First-principles data

r2SCAN+rVV10 run on HfTaCu (#123) finished: volume of the conventional unit cell = 103.0 Å³, number of formula units Z = 2
DFT (PBEsol) run on FeCo5Al3Si3 (Imm2) finished: unit cell volume (24 atoms) = 257.1 Å³